First-principles data

PW91 predicts that cubic CsGeCl₃ (space group Pm3̄m) has a volume of the conventional unit cell of 152.4 Å³ and a number of atoms in the cell of 5.